| compound | space group | method | volume-normalized absorption cross section of a small nanosphere in water (400–700 nm) [μm²/μm³] | volume-normalized absorption cross section of a small nanosphere in water (700–1350 nm) [μm²/μm³] |
|---|---|---|---|---|
| L12 ScGa3 | Pm-3m | r2SCAN | 9.3 | 3.9 |
| TiRh8Sn2 | Immm | r2SCAN | 9.5 | 2.7 |
| Sr2Pd4GaAs3 | P-4m2 | r2SCAN | 34 | 6.6 |
| CaPd4Ag8 | I4/mmm | r2SCAN | 26 | 5.6 |
| AuSbTe2 | R-3m | r2SCAN+rVV10 | 5.5 | 2.0 |
| Mg2Sn5 | Pmmn | r2SCAN | 7.2 | 1.9 |
| CaGaAl | P-6m2 | r2SCAN | 24 | 3.7 |
| AgPdSe4 | P2/c | r2SCAN | 14 | 6.2 |
| Sr2Ga3Si2 | C2/m | r2SCAN | 12 | 5.3 |
| Zr2Au | I4/mmm | r2SCAN | 13 | 4.4 |
| NbRe | Pm-3m | r2SCAN | 9.4 | 2.2 |
| ThCr2Si2-type TlCo2S2 | I4/mmm | r2SCAN | 14 | 3.8 |
| titanium tin carbide MAX phase | - | r2SCAN | 13 | 6.6 |
| ScZr2Sn2 | P4/mbm | r2SCAN | 15 | 5.6 |
| CaLaPt10 | Pmmm | r2SCAN | 15 | 4.0 |
| CaPt2Ge2 | P4/nmm | r2SCAN | 30 | 4.4 |
| YPd2Al4 | Pnma | r2SCAN | 18 | 5.2 |
| YbPt3Ga2 | P6/mmm | r2SCAN | 20 | 4.7 |
| Ta6NiRh5 | Immm | r2SCAN | 12 | 5.3 |
| LiScMgPt | F-43m | r2SCAN | 19 | 9.3 |
| Zr2ZnGa | P2_1/m | r2SCAN | 16 | 7.9 |
| Sc6As3Se2S | C2/m | r2SCAN | 12 | 18 |
| PaOsSn | P-62m | r2SCAN | 8.2 | 3.3 |
| Nb2W6Mo3 | C2/m | r2SCAN | 11 | 3.9 |